orthorhombic BaSiN$_{2}$ in Cmce, no. 64, (010) facet by r2SCAN → CBM depth below vacuum (semi-local functional) -1.79 eV, surface ionization potential (semilocal DFT) 1.63 eV
NdZnSbO in P4/nmm, (102) surface by r2SCAN+rVV10 (remark: 4f levels left out) → CBM depth below vacuum (semi-local functional) 3.40 eV, surface ionization potential (semilocal DFT) 3.85 eV